First-principles data

* KNbTe2 (R-3m), (10-17) surface: r²SCAN E_vac − E_VBM 3.23 eV
* ordered Sr0.5Ca0.5O2 (C2/m, No. 12), (100) surface plane: r²SCAN E_vac − E_VBM 5.31 eV
* Ge3Se2Te (P2_1/m, No. 11), (010) surface plane, film 10.1 angstroms in thickness: HSE E_vac − E_VBM 4.88 eV
* SCBO (I-42m, No. 121), (101) surface plane, terminated by O over Cu, from the bulk band edges: HSE E_vac − E_VBM 6.31 eV
* high-temperature hexagonal barium monoaluminate, (10-10) surface plane, terminated by Al2O over 2 O, from the bulk band edges: r²SCAN E_vac − E_VBM 6.94 eV
* BiTe2Br4 (P-1, No. 2), (010) surface plane, terminated by Te over Br, from the bulk band edges: r2SCAN+rVV10 E_vac − E_VBM 6.30 eV
* ordered InSe0.75S0.25, substitutional As impurity at the Se site (site 3 of 3) in a sheet, site fraction 1/12: GGA-PBEsol (remark: doubtful) E_vac − E_VBM 5.76 eV
* olivine-type sodium tetrachlorozincate, (010) surface plane, terminated by half a plane of Na over Cl, from the bulk band edges: HSE E_vac − E_VBM 7.95 eV
* arsenic(III) selenide (P-3m1, No. 164), (0001) surface plane, terminated by Se over As, from the bulk band edges: HSE E_vac − E_VBM 5.41 eV
* SrSn5Te6 (C2/m), (010) surface, 20.2 Å film: SG4 E_vac − E_VBM 4.60 eV
* Mg3MoO6 (R-3, No. 148), (12-32) surface plane: r2SCAN+rVV10 E_vac − E_VBM 6.23 eV
* CaMn2P2 (P-3m1, No. 164), (10-11) surface plane, terminated by Mn over P, from the bulk band edges: r²SCAN E_vac − E_VBM 3.82 eV
* ordered In0.25Al0.75P0.25As0.75 (R3m, No. 160), (11-20) surface plane, film 10.1 angstroms in thickness: HISS E_vac − E_VBM 6.06 eV
* AlGe2As (Pmm2, No. 25), (010) surface plane: r²SCAN E_vac − E_VBM 4.76 eV
* Sr2ZnO2I2 (I4/mmm, No. 139), 2D slab, number of layers: 3: HISS+SOC E_vac − E_VBM 6.68 eV
* SrNiF6 (R-3m), (10-10) surface, ending in F (out of 3 F) over 2 F (out of 3 F) and SrNi, from the bulk band edges: HSE E_vac − E_VBM 11.10 eV